First-principles data

Zr2Ta3C4Bi2 (space group #164)
functional: DFT-PBEsol
volume of the unit cell: 170.6 Å³
number of formula units Z: 1

C14H8Cu2N6O (space group #15)
functional: r²SCAN+rVV10
unit cell volume: 1313 Å³
number of formula units Z: 4

Ga6AlN7 (space group #12)
functional: GFN1-xTB (tight binding)
volume of the unit cell (28 atoms): 306.8 Å³
volume per atom: 10.96 Å³

CaO (calcia) (space group #194)
functional: r²SCAN+rVV10
unit cell volume (12 atoms): 164.3 Å³

TiNi6In (space group #123)
functional: PET-OMat-S (machine-learned potential)
cell volume: 98.47 Å³
number of atoms in the cell: 8

Ir2NiSi6 (space group #164)
functional: DFT-PBEsol
unit-cell volume: 130.7 Å³
number of formula units Z: 1

Be9C3N2 (space group #10)
functional: DFT-r2SCAN
conventional cell volume: 379.7 Å³
number of formula units Z: 4

InAlS3 (space group #12)
functional: HSE06+D3(BJ)
volume of the unit cell (20 atoms): 444.0 Å³

Au2HgSiSSe3 (space group #8)
functional: DFT-HSE06
remark: doubtful: it relaxed to a cell whose proportions differ from the given one's by over 8%
conventional cell volume (Z = 2): 421.6 Å³

Sr2Ni4Mg3Zn3 (space group #65)
functional: DFT-PBEsol
conventional cell volume: 426.0 Å³
number of formula units Z: 2
volume per atom: 17.75 Å³

rock-salt yttrium monobismuthide (space group #225)
functional: r²SCAN+rVV10
unit cell volume: 249.2 Å³
number of atoms in the cell: 8

Mg2NiHg (space group #225)
functional: DFT-HSE06
unit cell volume: 271.2 Å³
number of formula units Z: 4

Na8Li2O5 (space group #166)
functional: DFT-r2SCAN
volume of the unit cell (hexagonal axes): 576.5 Å³
number of formula units Z: 3
volume per atom: 12.81 Å³

V6MoFe (space group #65)
functional: MACE-MPA-0 (machine-learned potential)
unit cell volume: 213.6 Å³
number of formula units Z: 2
volume per atom: 13.35 Å³

MgZnSe2 (space group R3m)
functional: DFT-PBE
unit cell volume (hexagonal axes): 302.3 Å³
number of formula units Z: 3

bastnaesite lanthanum carbonate fluoride
functional: DFT-r2SCAN
volume of the unit cell: 439.2 Å³
number of formula units Z: 6
volume per atom: 12.20 Å³

In3PAsSb (space group #44)
functional: PET-OMAD-S (machine-learned potential)
unit-cell volume (Z = 2): 350.7 Å³

Y2Ru2Sn (space group #71)
functional: DFT-r2SCAN
conventional cell volume: 214.7 Å³
number of atoms in the cell: 10

NbSe2Br2 (space group #2)
functional: HSE06+D3(BJ)
unit cell volume (10 atoms): 244.8 Å³
volume per atom: 24.48 Å³

V3Mn3Si2 (space group R32)
functional: DFT-r2SCAN
unit cell volume (hexagonal axes): 288.2 Å³
number of formula units Z: 3

Cr4Ti5GeO18 (space group #2)
functional: r²SCAN+U
unit-cell volume: 284.5 Å³
number of atoms in the cell: 28

CsCl-type AgI (space group Pm-3m)
functional: GFN1-xTB (tight binding)
unit cell volume: 54.03 Å³
number of atoms in the cell: 2

AlB5N6 (space group #187)
functional: PBE+D3(BJ)
unit cell volume (Z = 1): 122.3 Å³

Sr2CN2F2 (space group #164)
functional: optB88-vdW
unit-cell volume (Z = 1): 118.0 Å³
volume per atom: 16.86 Å³

tetragonal perovskite barium titanium oxide
functional: DFT-r2SCAN
volume of the conventional unit cell: 65.60 Å³
number of atoms in the cell: 5

ZnTa2O6 (zinc tantalate) (space group #136)
functional: B3LYP
conventional cell volume (18 atoms): 212.0 Å³

RbAg3BrICl2 (space group #123)
functional: PET-OMat-S (machine-learned potential)
volume of the unit cell (8 atoms): 238.0 Å³
volume per atom: 29.75 Å³

CuRuO5 (space group #18)
functional: r²SCAN+rVV10
volume of the conventional unit cell: 614.9 Å³
number of atoms in the cell: 56

Ba2Au2Sn (space group #71)
functional: DFT-PBEsol
unit cell volume (Z = 2): 290.8 Å³

ordered Ba0.5Ca0.5O (space group #194)
functional: r²SCAN+D3(BJ)-ATM
cell volume V (8 atoms): 134.1 Å³

NbMnP (space group #62)
functional: DFT-r2SCAN
unit-cell volume (12 atoms): 161.8 Å³
volume per atom: 13.48 Å³

4H-germanium
functional: GFN1-xTB (tight binding)
cell volume V (8 atoms): 194.8 Å³
volume per atom: 24.35 Å³